When Ti4VC4 (space group C2/m) is calculated with r²SCAN, the V/N is 10.9 Å³ per atom.
When Ti5Sn3O (space group P63/mcm) is calculated with r²SCAN, the enthalpy of formation is -0.92 eV atom⁻¹.